Calculated properties

FeO (C2/c), (111) surface
functional: r²SCAN
surface energy γ: 0.23 J m-2